VCrRh6 in P4/mmm by r2SCAN meta-GGA => energy above the ground-state hull 20 meV per atom, cohesive energy per atom 5.37 eV atom⁻¹, DOS at E_F 0.99 per eV per atom, bare Sommerfeld coefficient 18.72 mJ/(mol K²), D_calc 11.05 g/cm^3
YPd4Au7 in P-1 by r2SCAN meta-GGA => energy above the ground-state hull 33 meV per atom, cohesive energy per atom 4.04 eV atom⁻¹, DOS at E_F 0.32 per eV per atom, bare Sommerfeld coefficient 9.1 mJ/(mol K²), D_calc 15.19 g/cm^3, SOC-corrected formation energy -0.339 eV atom⁻¹
Sr2Pd3Ga in P63/mmc by r2SCAN meta-GGA => energy above the ground-state hull 54 meV per atom, cohesive energy per atom 3.78 eV atom⁻¹, DOS at E_F 0.52 per eV per atom, bare Sommerfeld coefficient 7.32 mJ/(mol K²), D_calc 7.61 g/cm^3
K2LiCdF6 in Fm-3m by r2SCAN meta-GGA => energy above the ground-state hull 18 meV per atom, cohesive energy per atom 3.55 eV atom⁻¹, DOS at E_F 0.40 per eV per atom, bare Sommerfeld coefficient 9.3 mJ/(mol K²), D_calc 3.70 g/cm^3
TiTa2Pd in P4mm by r2SCAN meta-GGA => energy above the ground-state hull 67 meV per atom, cohesive energy per atom 6.39 eV atom⁻¹, DOS at E_F 0.77 per eV per atom, bare Sommerfeld coefficient 7.24 mJ/(mol K²), D_calc 12.73 g/cm^3, SOC-corrected formation energy -0.216 eV atom⁻¹
Bi3O5 in C2/m by r2SCAN meta-GGA => energy above the ground-state hull 70 meV per atom, cohesive energy per atom 3.78 eV atom⁻¹, DOS at E_F 0.09 per eV per atom, bare Sommerfeld coefficient 1.76 mJ/(mol K²), D_calc 9.05 g/cm^3, SOC-corrected formation energy -0.982 eV atom⁻¹
SrLaB12 in Fm-3m by r2SCAN meta-GGA => energy above the ground-state hull 0.0 meV per atom, cohesive energy per atom 6.30 eV atom⁻¹, DOS at E_F 0.07 per eV per atom, bare Sommerfeld coefficient 2.4 mJ/(mol K²), D_calc 4.09 g/cm^3
CeBi2Cu2O4S2 in I4/mmm by r2SCAN meta-GGA => energy above the ground-state hull 10 meV per atom, cohesive energy per atom 4.61 eV atom⁻¹, DOS at E_F 0.46 per eV per atom, bare Sommerfeld coefficient 11.9 mJ/(mol K²), D_calc 7.86 g/cm^3, SOC-corrected formation energy -1.479 eV atom⁻¹
BaCu2Zn3 in Cmcm by r2SCAN meta-GGA => energy above the ground-state hull 0.0 meV per atom, cohesive energy per atom 2.56 eV atom⁻¹, DOS at E_F 0.48 per eV per atom, bare Sommerfeld coefficient 6.72 mJ/(mol K²), D_calc 6.89 g/cm^3
Mg3Ir2Al7 in C2/c by r2SCAN meta-GGA => energy above the ground-state hull 54 meV per atom, cohesive energy per atom 4.16 eV atom⁻¹, DOS at E_F 0.32 per eV per atom, bare Sommerfeld coefficient 9.1 mJ/(mol K²), D_calc 5.00 g/cm^3, SOC-corrected formation energy -0.437 eV atom⁻¹
TaWMo2 in P4/mmm by r2SCAN meta-GGA => energy above the ground-state hull 4 meV per atom, cohesive energy per atom 6.94 eV atom⁻¹, DOS at E_F 0.43 per eV per atom, bare Sommerfeld coefficient 4.04 mJ/(mol K²), D_calc 14.27 g/cm^3, SOC-corrected formation energy -0.140 eV atom⁻¹
Ba6Sb2AsS in P21/c by r2SCAN+rVV10 => energy above the ground-state hull 80 meV per atom, cohesive energy per atom 3.95 eV atom⁻¹, DOS at E_F 0.35 per eV per atom, bare Sommerfeld coefficient 8.2 mJ/(mol K²), D_calc 4.66 g/cm^3, SOC-corrected formation energy -1.439 eV atom⁻¹
Ti4Ta5Nb4 in C2/m by r2SCAN meta-GGA => energy above the ground-state hull 50 meV per atom, cohesive energy per atom 6.44 eV atom⁻¹, DOS at E_F 1.42 per eV per atom, bare Sommerfeld coefficient 43.6 mJ/(mol K²), D_calc 10.54 g/cm^3, cohesive energy including spin-orbit coupling 6.23 eV atom⁻¹
BaMnRuP2 in I-4m2 by r2SCAN meta-GGA => energy above the ground-state hull 109 meV per atom, cohesive energy per atom 4.62 eV atom⁻¹, DOS at E_F 0.42 per eV per atom, bare Sommerfeld coefficient 4.90 mJ/(mol K²), D_calc 5.99 g/cm^3
CaPdSn6 in Amm2 by r2SCAN meta-GGA => energy above the ground-state hull 149 meV per atom, cohesive energy per atom 3.41 eV atom⁻¹, DOS at E_F 0.42 per eV per atom, bare Sommerfeld coefficient 7.84 mJ/(mol K²), D_calc 6.91 g/cm^3, SOC-corrected formation energy -0.191 eV atom⁻¹
Zr6MnSb2 in P-62m by r2SCAN meta-GGA => energy above the ground-state hull 0.0 meV per atom, cohesive energy per atom 5.27 eV atom⁻¹, DOS at E_F 0.56 per eV per atom, bare Sommerfeld coefficient 11.97 mJ/(mol K²), D_calc 7.15 g/cm^3, SOC-corrected formation energy -0.548 eV atom⁻¹
LaPd2Al in P63/mmc by r2SCAN meta-GGA => energy above the ground-state hull 0.0 meV per atom, cohesive energy per atom 4.83 eV atom⁻¹, DOS at E_F 0.51 per eV per atom, bare Sommerfeld coefficient 4.80 mJ/(mol K²), D_calc 7.55 g/cm^3
BaIn in Cmmm by r2SCAN meta-GGA => energy above the ground-state hull 28 meV per atom, cohesive energy per atom 2.77 eV atom⁻¹, DOS at E_F 0.60 per eV per atom, bare Sommerfeld coefficient 2.82 mJ/(mol K²), D_calc 5.54 g/cm^3
Sc5As2Te2 in Cmce by r2SCAN meta-GGA => energy above the ground-state hull 109 meV per atom, cohesive energy per atom 4.65 eV atom⁻¹, DOS at E_F 0.48 per eV per atom, bare Sommerfeld coefficient 10.26 mJ/(mol K²), D_calc 5.31 g/cm^3, SOC-corrected formation energy -1.262 eV atom⁻¹
Rb7H5Cl in Cmcm by r2SCAN+rVV10 => energy above the ground-state hull 71 meV per atom, cohesive energy per atom 1.94 eV atom⁻¹, DOS at E_F 0.09 per eV per atom, bare Sommerfeld coefficient 2.7 mJ/(mol K²), D_calc 2.53 g/cm^3
ScCo4Ag in F-43m by r2SCAN meta-GGA => energy above the ground-state hull 72 meV per atom, cohesive energy per atom 4.37 eV atom⁻¹, DOS at E_F 0.74 per eV per atom, bare Sommerfeld coefficient 10.44 mJ/(mol K²), D_calc 8.04 g/cm^3
Li4LaBi2 in P42/mnm by r2SCAN meta-GGA => energy above the ground-state hull 30 meV per atom, cohesive energy per atom 2.84 eV atom⁻¹, DOS at E_F 0.30 per eV per atom, bare Sommerfeld coefficient 4.97 mJ/(mol K²), D_calc 5.85 g/cm^3, SOC-corrected formation energy -0.711 eV atom⁻¹
Y2Cu3ZnAl4 in P-4m2 by r2SCAN meta-GGA => energy above the ground-state hull 33 meV per atom, cohesive energy per atom 4.03 eV atom⁻¹, DOS at E_F 0.43 per eV per atom, bare Sommerfeld coefficient 10.0 mJ/(mol K²), D_calc 5.18 g/cm^3
Pt3Si in P21/m by r2SCAN meta-GGA => energy above the ground-state hull 121 meV per atom, cohesive energy per atom 5.91 eV atom⁻¹, DOS at E_F 0.35 per eV per atom, bare Sommerfeld coefficient 3.28 mJ/(mol K²), D_calc 16.96 g/cm^3, SOC-corrected formation energy -0.440 eV atom⁻¹ [experiment: Pt3Si (phase not stated): formation enthalpy -211 kJ/mol (298 K); Pt3Si (α, low-temperature, GePt3 type, C2/m): density 17.56 g/cm³]